* stannite Cu₂HgGeTe₄: WC unit-cell volume 459.3 Å³, number of formula units Z 2
* Sr2AgGa (P4/mmm): r2SCAN volume of the unit cell (Z = 1) 118.3 Å³
* Sc₄C₃ (I4̄3d): r2SCAN unit-cell volume 373.8 Å³, number of formula units Z 4, volume per atom 13.35 Å³
* LiHP2O6 (C2/c): r2SCAN cell volume (40 atoms) 473.2 Å³
* LaTiAl2O6 (P-3m1): PBE unit-cell volume (10 atoms) 118.6 Å³
* rhombohedral K₂Sn₂O₃: PBE cell volume V (hexagonal axes, Z = 3) 471.6 Å³
* Nb3W2Mo4 (P-3m1): rev-vdW-DF2 volume of the conventional unit cell (Z = 1) 146.6 Å³
* ScBr₂Cl (P1): HSE06+D3 conventional cell volume 243.3 Å³, number of formula units Z 2
* NiW2 (Fm-3m): EAM (force field) conventional cell volume 202.8 Å³, number of atoms in the cell 12, volume per atom 16.90 Å³
* CoCu₁₅ (P6̄m2): PBEsol unit cell volume (16 atoms) 180.1 Å³
* Be5Pt (F-43m): PET-OMat-S (machine-learned potential) unit cell volume (24 atoms) 213.5 Å³
* Sn2Se3S (R-3m): r²SCAN+rVV10 unit cell volume (hexagonal axes) 934.2 Å³, number of formula units Z 6
* Sr2HfTiO6 (Fm-3m): SevenNet-0 (machine-learned potential) cell volume V 527.4 Å³, number of formula units Z 4
* TiNiSi (F4̄3m): LDA unit cell volume 163.6 Å³, number of atoms in the cell 12
* B31 MnP: PBE conventional cell volume (Z = 4) 95.60 Å³
* Ge₃Se₅O (P1): SevenNet-0 (machine-learned potential) unit cell volume 240.5 Å³, number of formula units Z 1
* Ni2GeSi (P21/m): PET-OMat-S (machine-learned potential) volume of the conventional unit cell 103.2 Å³, number of formula units Z 2
* Fe (Fm3̄m): PBEsol (remark: doubtful) unit cell volume 39.40 Å³, number of atoms in the cell 4
* Ba4Ta2O9 (P321): HSE06 conventional cell volume (Z = 3) 778.0 Å³
* Sr₂(O₂)F₂ (C2/m): r2SCAN unit-cell volume (12 atoms) 186.1 Å³, volume per atom 15.51 Å³
* MgHg₂Se₂S (Cmc2₁): r²SCAN+rVV10 unit cell volume (Z = 4) 640.8 Å³
* CsRbMg₂Bi₂ (P4mm): HISS+SOC volume of the conventional unit cell 224.9 Å³, number of formula units Z 1
* Ga₂AsBi (P4̄m2): PBEsol unit-cell volume 88.00 Å³, number of atoms in the cell 4
* Cu3Au-type ScIr₃: PBEsol unit cell volume 59.14 Å³, number of formula units Z 1, volume per atom 14.79 Å³